Calculated properties

| formula | symmetry | case | functional | result |
|---|---|---|---|---|
| In2GaAl2P5 | I-4m2 | - | PET-OMAD-S (machine-learned potential) | volume 22.2 Å^3/atom |
| Ca3Rh2Au | P4/mmm | - | r2SCAN | electronic density of states at the Fermi level N(E_F) 0.39 per eV per atom |
| AlTi2V2N3 | P63/mmc | no spin | r2SCAN | volume 10.7 Å^3/atom |
| Ba2Ag2SeSF2 | P4mm | - | r2SCAN shifted to the HSE06 gap | RI at 589 nm (polarization ⊥ c) 2.41; index of refraction for c-polarized light (589 nm) 2.33 |